DFT results

At the r2SCAN+D3(BJ) level, C18H14N2O2S2 [P21/c] shows a volume of the conventional unit cell of 739.9 Å³ and a number of formula units Z of 2. At the SevenNet-0 (machine-learned potential) level, In3AsS2 [Immm] shows a conventional cell volume of 281.5 Å³, a number of atoms in the cell of 12 and a volume per atom of 23.46 Å³. According to DFT (r2SCAN), Na3Pt2H9 [P-3m1] has a unit cell volume of 140.0 Å³, a number of formula units Z of 1 and a volume per atom of 10.00 Å³. At the DFT (r2SCAN) level, K2AcBiTe4 [P2/m] shows a unit cell volume (Z = 1) of 317.1 Å³. At the DFT (r2SCAN) level, La2CuHfS5 [Cmc21] shows a cell volume (36 atoms) of 756.7 Å³. According to DFT (r2SCAN), ScTc2 [Fd-3m] has a volume of the unit cell (24 atoms) of 403.7 Å³. According to HISS+SOC, Ta3TiMo2 [P4/mmm] has a unit-cell volume of 101.6 Å³ and a number of formula units Z of 1. At the DFT (r2SCAN) level, AgAuCd2 [Fm-3m] shows a cell volume V of 299.8 Å³ and a number of atoms in the cell of 16. According to DFT (r2SCAN), Ca2Mg3Ag [R-3m] has a unit-cell volume (hexagonal axes) of 468.7 Å³ and a number of atoms in the cell of 18. According to r2SCAN+U, NaTlFe2O6 [P21] has a unit cell volume (Z = 2) of 212.0 Å³. At the DFT (PBEsol) level, Ti2MnAl5 [P4/mmm] shows a volume of the conventional unit cell of 117.3 Å³ and a number of atoms in the cell of 8. According to PET-OMAD-S (machine-learned potential), TiPd3Si3Ge [Pm] has a cell volume V (8 atoms) of 119.4 Å³. According to r2SCAN+rVV10, Sn2Ge3Si3 [Cm] has a conventional cell volume (16 atoms) of 387.6 Å³ and a volume per atom of 24.22 Å³. According to DFT (PBE), RbGd2CuO5 [P4/mbm] has a conventional cell volume of 252.5 Å³, a number of formula units Z of 2 and a volume per atom of 14.03 Å³. According to optPBE-vdW, AlGaN2 [P-3m1] has a unit cell volume (12 atoms) of 109.5 Å³. According to DFT (PBEsol), HfTi4Mn [C2/m] has a volume of the unit cell (Z = 2) of 193.3 Å³.